First-principles data

According to r²SCAN, Ta5V in P-3m1 has a cell volume V of 103.9 Å³ and a number of formula units Z of 1. According to PBEsol, Ga6N5As in No. 8 has a unit cell volume of 310.1 Å³ and a number of formula units Z of 2. At the SevenNet-l3i5 (machine-learned potential) level, Mn2CoAl in No. 99 shows a unit cell volume of 45.99 Å³ and a number of atoms in the cell of 4. According to HSE06+D3, HfZrPdS6 in P1 has a cell volume V (9 atoms) of 189.3 Å³ and a volume per atom of 21.03 Å³. At the MACE-MPA-0 (machine-learned potential) level, NiFe in No. 51 shows a cell volume of 45.62 Å³ and a number of atoms in the cell of 4. According to PBEsol, MgZn2Al3 in No. 65 has a unit-cell volume (12 atoms) of 196.4 Å³. At the r²SCAN level, CaGd2InN in No. 123 shows a volume of the unit cell (5 atoms) of 116.1 Å³. At the LDA level, MgCuP in No. 216 shows a unit cell volume (12 atoms) of 186.1 Å³. At the r²SCAN level, Mg in No. 225 shows a cell volume of 90.30 Å³ and a number of atoms in the cell of 4. At the r²SCAN level, TlBiTe2 in No. 166 shows a cell volume (hexagonal axes) of 428.2 Å³ and a number of formula units Z of 3. At the MS0 level, Mg2STe in No. 8 shows a unit cell volume of 223.2 Å³ and a number of atoms in the cell of 8. According to r²SCAN, Sr5Tl3 in I4/mcm has a volume of the unit cell of 1259 Å³ and a number of atoms in the cell of 32. At the r²SCAN level, inverse Heusler Fe2CoGa shows a volume of the conventional unit cell (16 atoms) of 188.0 Å³. At the r2SCAN+rVV10 level, La4ZnSe3 in No. 139 shows a volume of the unit cell (16 atoms) of 457.8 Å³ and a volume per atom of 28.61 Å³. At the PBEsol level, Ba3SrAl2Nb2O12 in I4mm shows a volume of the conventional unit cell (40 atoms) of 500.0 Å³. According to AM05, K4SeS3 in No. 156 has a volume of the conventional unit cell of 253.0 Å³ and a number of atoms in the cell of 8. At the r²SCAN level, Al5N4As in No. 119 shows a cell volume of 245.4 Å³ and a number of formula units Z of 2. At the r²SCAN level, Ga4Bi3N in No. 221 shows a volume of the unit cell (8 atoms) of 184.3 Å³. At the r²SCAN level, Mg3IrPd2 in No. 65 shows a unit-cell volume of 183.1 Å³ and a number of formula units Z of 2. According to GAM, Hf5W in No. 123 has a unit cell volume of 128.9 Å³, a number of atoms in the cell of 6 and a volume per atom of 21.48 Å³. According to HSE06, Ge2SnS4 in C2/m (remark: doubtful: it relaxed to a cell whose proportions differ from the given one's by over 8%) has a volume of the unit cell of 319.4 Å³ and a number of atoms in the cell of 14. At the vdW-DF2 level, Mo4S3SeTe4 in No. 156 shows a volume of the unit cell of 298.4 Å³ and a number of atoms in the cell of 12. At the PBEsol level, TeS in No. 1 shows a conventional cell volume (Z = 3) of 156.7 Å³. At the r²SCAN level, Cd2Zn4SeS5 in No. 1 shows a unit-cell volume of 262.3 Å³ and a number of formula units Z of 1.